DFT results

Q: What does DFT (r2SCAN) give for tetragonal Ca1 In12 La3 (P4/mmm, #123)?
A: The cell volume V is 428.3 Å³ and the number of formula units Z is 1.

Task: estimate the DFT (r2SCAN) result for orthorhombic B2 Nb1 O6 Tl1 (Pna21, #33).
Answer: cell volume V 548.0 Å³ and number of formula units Z 4

Task: estimate the r²SCAN+U+rVV10 result for monoclinic Fe8 H6 O15 (C2/m, #12).
Answer: cell volume V 530.7 Å³ and number of formula units Z 2

Task: estimate the DFT (r2SCAN) result for tetragonal In1 S1 (I4/mmm, #139).
Answer: cell volume V 178.7 Å³ and number of atoms in the cell 8

Q: What does DFT (r2SCAN) give for cubic Ag1 Ti1 Zn2 (Fm-3m, #225)?
A: The cell volume V is 242.5 Å³, the number of atoms in the cell is 16 and the volume per atom is 15.16 Å³.

Task: estimate the DFT (LDA) result for ZrHfO4 (I41/a).
Answer: cell volume V 255.2 Å³ and number of formula units Z 4

Q: What does DFT-PBEsol give for orthorhombic C2 Hf1 Si1 V3 (Cmcm, #63)?
A: The cell volume V is 330.1 Å³, the number of formula units Z is 4 and the volume per atom is 11.79 Å³.

Q: What does DFT-PBEsol give for ScNbB2 (Amm2)?
A: The cell volume V is 95.60 Å³ and the number of formula units Z is 2.

Q: What does hybrid DFT (HSE06) give for monoclinic Hg2 Pb1 S5 Se1 Zn3 (Cm, #8)?
A: The cell volume V (24 atoms) is 576.8 Å³.

Q: What does DFT (LDA) give for MgCu2Cd (Fm-3m)?
A: The cell volume V (16 atoms) is 230.1 Å³ and the volume per atom is 14.38 Å³.

Task: estimate the DFT (LDA) result for orthorhombic Ge1 Si7 Sn2 (Imm2, #44).
Answer: cell volume V (20 atoms) 442.1 Å³

Q: What does DFT-PBEsol give for rhombohedral B2 N1 Sb1 (R3m, #160)?
A: The cell volume V (hexagonal axes, Z = 3) is 142.3 Å³ and the volume per atom is 11.86 Å³.

Task: estimate the optB86b-vdW result for rhombohedral B2 C2 Mg1 (R-3m, #166).
Answer: cell volume V (hexagonal axes) 132.8 Å³ and number of atoms in the cell 15

Task: estimate the DFT (r2SCAN) result for orthorhombic Ca1 Ga1 Ir2 Y1 (Imm2, #44).
Answer: cell volume V 201.6 Å³ and number of formula units Z 2

Task: estimate the DFT-PBE result for Sn3ZrV2C5 (P63/mmc).
Answer: cell volume V (Z = 2) 362.8 Å³

Task: estimate the hybrid DFT (HSE06) result for La3CBi (Pm-3m).
Answer: cell volume V 142.0 Å³ and number of formula units Z 1